Crystal, Symmetry, Method, Bulk elastic modulus [GPa]
Al4 Pd1 Pt1, #123, r2SCAN, 132